First-principles data

compound	symmetry	method	plasma energy ħω_p [eV]	r.m.s. Fermi speed [×10⁵ m/s]	interconnect figure of merit ρλ [×10⁻¹⁶ Ω m²]	minimum plasma frequency [eV]	largest principal value of ωp [eV]	ρλ along the most favorable axis [×10⁻¹⁶ Ω m²]
NiRhSe4	P2/m	r²SCAN+rVV10	3.62	5.44	22.0	2.72	4.08	18.3